compound; symmetry; system; theory; remark; result
Rb3YSc2Se6; #12; -; HSE06; -; computed band gap 2.44 eV
CsKFeCl4; #4; -; r2SCAN+U+rVV10; -; net moment 0.00 μB per atom
Ca3AlAs3; #62; -; r2SCAN; -; "rms displacement at 298 K (Ca, a) 0.104 Å; rms displacement at 298 K (Ca, b) 0.099 Å; rms displacement at 298 K (Ca, c) 0.105 Å; rms displacement at 298 K (Al, a) 0.093 Å; rms displacement at 298 K (Al, b) 0.088 Å; rms displacement at 298 K (Al, c) 0.092 Å"
Ta2IrS6; #12; -; r2SCAN+rVV10; -; "absorption of a small sphere in water (400 to 700 nm) 9.5 μm²/μm³; absorption of a small sphere in water (700 to 1350 nm) 6.0 μm²/μm³"
InZr4S8; #166; -; r2SCAN; -; bulk modulus 23 GPa
Mg3CdS4; #215; (331) facet; r2SCAN+rVV10; -; surface energy 0.90 J/m²
BCAO; #148; for T = 300 K; r2SCAN+U; -; "median speed (heat carriers along the worst direction) 1.5 km/s; median lifetime (heat carriers along the worst direction) 9.9 ps"
Zn4GeSb3; #221; with the lattice vectors of Au4GeSb3; GAM; -; bulk modulus 28 GPa
LaPtSi2; Cmcm; -; r2SCAN; -; resistivity times mean free path along worst axis 29.0 ×10⁻¹⁶ Ω m²
Mg6NiBi2; P-62m; -; r2SCAN; -; volume 22.4 Å³ per atom
Mn2Ga2Si; P-3m1; -; r2SCAN; -; "unscreened plasma energy of free electrons 4.48 eV; least unscreened plasma energy over polarisations 3.60 eV; lowest plasmon 18.09 eV; sunlight absorbed by an opaque piece 46 %; daylight through a 10 nm film 26 %; width of hyperbolic range 0.00 eV"
mercurous molybdate; #13; -; r2SCAN+rVV10; -; bulk modulus 67 GPa
CaRh2Zn2B; #123; -; r2SCAN; -; "reflectance (450 nm) 40 %; reflectance (550 nm) 43 %; reflectance (633 nm) 46 %; reflectance (650 nm) 48 %"
CsRbH2Te2; #6; 1/1 superlattice; r2SCAN; -; volume 37.9 Å³ per atom
RbCrVI6; P312; -; HSE06; -; "computed least direct gap 1.64 eV; computed band gap with spin-orbit coupling 1.59 eV"
ErAuZn4; #216; -; PET-OMat-S (machine-learned potential); -; volume 17.3 Å³ per atom
UO2(SeO4); P21/c; -; r2SCAN; -; bulk modulus 21 GPa
TmCuW2O8; #13; -; r2SCAN; 4f levels left out; "energy above hull 9 meV/atom; density 8.45 g/cm³; formation energy with spin-orbit coupling -2.464 eV/atom"
Sr4N2BrCl; P2/m; -; HSE06; -; "computed least direct gap 2.90 eV; computed band gap with spin-orbit coupling 2.89 eV"
Ta5Ti3C8; R3m; -; MACE-MPA-0 (machine-learned potential); -; bulk modulus 329 GPa
GaAl3PAs3; #8; -1.5% equibiaxial strain in (010); r2SCAN; -; "lattice constant a 12.99 Å; lattice constant b 4.014 Å; lattice constant c 6.784 Å; density 3.875 g/cm³; mean distance to the nearest neighbour 2.393 Å; shortest distance from P to its first shell of neighbours 2.355 Å"
Y2Se2S; #71; -; HSE06; -; "computed least direct gap 2.33 eV; computed band gap with spin-orbit coupling 1.78 eV"
Rb2Tl2SnBr6; #12; -; r2SCAN+rVV10; -; "electron density of states mass 0.60 m_e; effective density of conduction states at 300 K 1.2e+19 per cm³; distance to the next conduction band 0.43 eV; hole mass 1.9 m_e; hole density of states mass 6.5 m_e; effective density of valence states at 300 K 4.2e+20 per cm³"
NaGa(SeO3)2; #62; -; r2SCAN; -; r2SCAN gap without the coupling 4.08 eV
LuYCu2O4; #166; -; r2SCAN; -; "density-of-states mass of the electrons 0.76 mₑ; density-of-states mass of the holes 14.19 mₑ; mean hole mass in r2SCAN 3.01 mₑ; electrons' least distance to the next band, among the states near their edge 1.03 eV; electron mass in the lightest direction 0.52 mₑ; electron mass in the heaviest direction 0.95 mₑ"
TlZnAsO4; P21; -; r2SCAN; -; static permittivity 12.8
Zr2Ni3AuAl2; #156; -; r2SCAN; -; "interband ε2 (3 eV) 18; interband ε2 (5 eV) 9.4"
Gd3AlCrS7; #1; -; r2SCAN; -; "mean Bader basin volume (Gd) 16.7 Å³; mean Bader basin volume (Al) 4.9 Å³; mean Bader basin volume (Cr) 10.6 Å³; mean Bader basin volume (S) 26.7 Å³"
AgInTeSe; #9; Fe replacing In (FeIn); r2SCAN+rVV10 with HSE06 band edges; -; "transition level above valence band (0/-1) 0.77 eV; transition level below conduction band (0/-1) 0.15 eV"
Ti7Tc3O20; #109; -; HSE06; -; mean altermagnetic splitting in HSE06 0.125 eV
TaMo3O8; R-3; -; PBEsol; without LO-TO splitting; top optical phonon 666 cm⁻¹
Zr4Al2CN; P-3m1; -; r2SCAN; metallic, and in good metals electrons carry most of the heat; "bulk over shear modulus 1.42; longitudinal sound speed 7.03 km/s; transverse sound speed 4.23 km/s; mean sound speed 4.68 km/s; Debye temperature 543 K; minimum lattice thermal conductivity 1.3 W/(m K)"